formula, space group, functional, free path beyond which half of the heat is carried at 300 K by the Boltzmann equation in r2SCAN+U [nm], share of the heat-carrying phonons' scattering that is by four-phonon collisions at 300 K by the Boltzmann equation in r2SCAN+U [%], share of the lattice thermal conductivity in r2SCAN+U at 300 K that is left in grains of 50 nm [%]
ordered Ba0.5Sr0.5CuO2, "P4/mmm, No. 123", r2SCAN+U, 15.2, 6.5, 61.4